First-principles data

Crystal; Symmetry; System; Functional; Remark; Result; expt.
non-crystalline (SiO2)0.765(P2O5)0.185(Y2O3)0.049; -; -; r²SCAN+rVV10; "a learned potential made the glass; this method failed its lab check; its conductivities tend to be low"; κAF(600 K) 0.904 W/(m·K); -
Fr3Rb2IO6; C2/m; -; DFT (r2SCAN); -; "Vzz(Rb) 12.0 ×10²¹ V/m²; rubidium electric field gradient (EFG) asymmetry parameter 0.17; Rb quadrupolar coupling magnitude 38.7 MHz; highest pure quadrupole resonance frequency of rubidium 19.4 MHz; Vzz(I) 1.92 ×10²¹ V/m²; iodine electric field gradient (EFG) asymmetry parameter 0.09"; -
MnFe4Ga; P-1; -; DFT (r2SCAN); -; "plasma frequency ωp 4.60 eV; √⟨v_F²⟩ 4.17 ×10⁵ m/s; figure of merit ρ0λ 13.2 ×10⁻¹⁶ Ω m²; minimum unscreened plasma frequency 4.05 eV; largest principal value of ωp 5.00 eV; resistivity scaling figure of merit ρλ for the best axis 11.4 ×10⁻¹⁶ Ω m²"; -
BaPtCl6; C2/c, monoclinic; H at an interstitial site (H_i), in the growth that favours it most; r²SCAN+rVV10 with HSE06 band edges; -; formation energy with the Fermi level at midgap 0.57 eV; -
CaPuO2Br; P2_1/m, monoclinic; -; r²SCAN shifted to the HSE06 gap; -; "static refractive index n(0) 1.93; ε_inf 3.73; optical constant n at 589 nm 2.02; Δn (long-wavelength limit) 0.098; 589 nm birefringence 0.184; E_onset (direct absorption, α = 1/μm) 2.61 eV"; -
ScMo; Imma; -; DFT (r2SCAN); -; formation enthalpy 0.07 eV/atom; -
YFe2C2; Fddd, orthorhombic; 57Fe Mössbauer spectroscopy; DFT (r2SCAN); -; "Fe isomer shift relative to α-Fe -0.13 mm/s; quadrupolar splitting for Fe 0.49 mm/s; Vzz(Fe) 2.93 ×10²¹ V/m²; iron electric field gradient (EFG) asymmetry parameter 0.09"; -
CeRu4Sn6; I-42m, tetragonal; -; DFT (r2SCAN); -; "shortest Ru–Sn distance 2.59 angstrom; shortest Ce–Ru distance 3.26 angstrom"; -
Ta5MoMn4; P4/mmm, tetragonal; -; DFT (r2SCAN); -; "Vzz(Mo) 4.18 ×10²¹ V/m²; molybdenum electric field gradient (EFG) asymmetry parameter 0.00; Mo quadrupolar coupling magnitude 2.22 MHz; highest pure quadrupole resonance frequency of molybdenum 0.666 MHz"; -
InGaAsP; P-4m2, tetragonal; -; HISS; -; mean atomic volume 23.7 Å³ per atom; -
alpha-Sn; Fd-3m, cubic; -1% biaxial strain in the (111) plane; GFN1-xTB (tight binding); -; "strain-induced change in total energy 2.248 meV per atom; average of the two in-plane principal stresses (tension taken as positive) -1.009 GPa"; -
Zn4TeSe3; R3m, rhombohedral; Te vacancy defect (Vac_Te); r²SCAN+rVV10 with HSE06 band edges; -; "ZPL position for hole capture by a center of charge -2 1.15 eV; Franck-Condon shift dFC for capture of a hole by a center of charge -2 0.34 eV; average phonon energy ⟨ħω⟩ for hole trapping at a defect of charge -2 22 meV; lower limit of the Huang-Rhys parameter for hole capture at q = -2 15.0; classical hole capture barrier from the configuration coordinate diagram (initial charge -2) 0.49 eV; free-to-bound emission peak (radiative hole capture, initial q = -2) 0.82 eV"; -
VMo3Se8; P-6m2, hexagonal; at 600 K; r²SCAN+rVV10; -; "lattice thermal conductivity κL 14 W/(m·K); isotopically pure κph 15 W/(m·K); lattice thermal conductivity at a grain size of 100 nm 8.8 W/(m·K); thermal diffusivity of the lattice 7.3 mm²/s; CV per unit volume 1.96 MJ/(m³ K); heat-capacity-weighted anharmonic linewidth (% of frequency) 0.97"; -
Ba3Rh2Bi4; C2/m; -; r²SCAN+rVV10; -; K0 46 GPa; -
LaBi2O4Cl; P4/mmm, tetragonal; -; r²SCAN+rVV10; -; "average sound velocity vm 2.26 km s⁻¹; highest acoustic velocity v_max over all propagation directions 5.07 km s⁻¹; minimum acoustic velocity v_min over all propagation directions 1.53 km s⁻¹; Zac (polycrystalline) 30.9 MRayl; minimum lattice thermal conductivity at 300 K (Cahill model) 0.64 W/(m·K)"; -
non-crystalline Ga11Te89; -; -; r²SCAN with HSE06's shift; a learned potential made the glass; index of refraction (n) for 1550 nm light 4.746; -
ScZr2Rh; P4mm, tetragonal; -; DFT (r2SCAN); -; "elastic constant C11 165 GPa; elastic constant C12 87.3 GPa; elastic constant C13 77.4 GPa; elastic constant C33 130 GPa; elastic constant C44 53.5 GPa; elastic constant C66 38.3 GPa"; -
ZrPd6Te; P4/mmm, tetragonal; -; DFT (r2SCAN); -; "electron occupation of the 4d subshell per zirconium atom 2.7; centre of gravity of the occupied Zr 4d states with respect to the Fermi energy -3.24 eV; electron occupation of the 4d subshell per palladium atom 9.3; centre of gravity of the occupied Pd 4d states with respect to the Fermi energy -2.93 eV; electron occupation of the 5s subshell per tellurium atom 1.8; centre of gravity of the occupied Te 5s states with respect to the Fermi energy -12.27 eV"; -
Zr2SbSe2; R-3m; -; r²SCAN+rVV10; -; "unscreened Drude plasma energy 2.81 eV; unscreened plasma energy (minimum over polarisation directions) 0.95 eV; lowest plasmon energy ħω_pl 17.93 eV; solar absorptance αs (opaque) 60 %; daylight transmission at 10 nm thickness 40 %; hyperbolic bandwidth 0.06 eV"; -
Ho8CoCu8Pb7; Fmm2, orthorhombic; -; DFT (PBEsol); -; mean atomic volume 20.8 Å³ per atom; -
KOsH2Br8; P-1, triclinic; -; r²SCAN+rVV10; -; maximum sphere-projected spin moment 1.66 μ_B; -
C4H4TlI3N2; P-1, triclinic; -1.5% uniaxial strain along [010]; GW (G0W0 from r²SCAN); -; calculated direct band gap 3.959 eV; -
CHA-type SiO2; -; -; DFT (r2SCAN); -; "energy above the convex hull 21 meV per atom; cohesive energy Ec 6.45 eV/atom; volumetric mass density 1.51 g/cc"; "SiO2 (amorphous, fused quartz fiber): density 2.2 g/cm³; SiO2 (α-quartz, P3121): cohesive energy 6.3861 eV per atom (0 K)"
orthorhombic MgB12C2; -; P substitutional on C (P_C); r²SCAN with HSE06 band edges; -; "(+/0) thermodynamic transition level above the valence band edge 2.89 eV; (+/0) thermodynamic transition level below the conduction band edge 0.05 eV"; -